Computed values

Calculations on Zn2CaCs2Te4 (Ibam) with r2SCAN meta-GGA yield a volume of 39 Å³ per atom.
With PET-OMat-S+D3(BJ) (machine-learned potential), we obtain for ScInCu2O4 (R-3m) a lowest optical phonon at the zone centre (negative if imaginary) of 39.37 cm⁻¹.